Computed values

[r²SCAN] Co₃CrO₆ in R3 (remark: the magnetic order is undecided): net magnetic moment μ = 0.30 μB/atom
[r²SCAN] CaZn₁₁Ge in C2/m: elastic stiffness C44 = 55.6 GPa, elastic stiffness C55 = 43.5 GPa, elastic stiffness C66 = 40.9 GPa, elastic stiffness C15 = -4.6 GPa, elastic stiffness C25 = 5.8 GPa, elastic stiffness C35 = -5.2 GPa